Calculated properties

Task: estimate the r2SCAN result for stannite Cu2CdGeSe4 (space group I-42m).
Answer: B/G 2.57, longitudinal sound velocity v$_{L}$ 4.15 km/s, speed of sound (transverse waves) 2.10 km/s, v$_{m}$ 2.36 km/s, Θ$_{D}$ 246 K and minimum phonon thermal conductivity 0.57 W/m-K

Task: estimate the r2SCAN+rVV10 result for rubidium potassium bismuth bromide (RbK2BiBr6) (space group #146).
Answer: B/G 3.93, longitudinal sound velocity v$_{L}$ 2.30 km/s, speed of sound (transverse waves) 1.00 km/s, v$_{m}$ 1.13 km/s, Θ$_{D}$ 99 K and minimum phonon thermal conductivity 0.21 W/m-K

Task: estimate the r2SCAN+U result for triclinic NiV$_{2}$(PO$_{4}$)$_{3}$ (space group P$\bar{1}$).
Answer: B/G 2.55, longitudinal sound velocity v$_{L}$ 8.11 km/s, speed of sound (transverse waves) 4.12 km/s, v$_{m}$ 4.61 km/s, Θ$_{D}$ 603 K and minimum phonon thermal conductivity 1.8 W/m-K

Task: estimate the r2SCAN result for hexagonal KCd(CO$_{3}$)F (space group P$\bar{6}$c2).
Answer: B/G 2.44, longitudinal sound velocity v$_{L}$ 4.54 km/s, speed of sound (transverse waves) 2.33 km/s, v$_{m}$ 2.61 km/s, Θ$_{D}$ 319 K and minimum phonon thermal conductivity 0.86 W/m-K